Computed values

| Formula | Symmetry | System | Theory | κC/(κP + κC) at T = 300 K (MLIP-based phonon BTE, mass substitution on one element) [%] | Proportion of heat-carrying phonon scattering due to 4-phonon interactions at 300 K (Peierls-Boltzmann equation, machine-learning force field, one element assigned a different mass) [%] | Λ50 at 300 K (phonon BTE, MLIP, mass of one element changed) [nm] | a-axis lattice thermal conductivity at 300 K (BTE, machine-learned potential, atomic mass of one element modified) [W/m·K] | κph,b (300 K, BTE with an ML potential, modified mass for one atomic species) [W/m·K] | c-axis lattice thermal conductivity κl at T = 300 K from Boltzmann transport with a machine-learning force field (MLFF) and a modified mass for one atomic species [W/m·K] |
|---|---|---|---|---|---|---|---|---|---|
| Mg2SeS | P-4m2 | temperature: 300, mass of: Mg, mass: 45.0 | Boltzmann equation in PET-MAD, on a structure that the potential relaxed and DFT didn't, with Mg's mass set to 45 | 0.36 | 9.9 | 72.4 | 18.46 | 18.46 | 15.21 |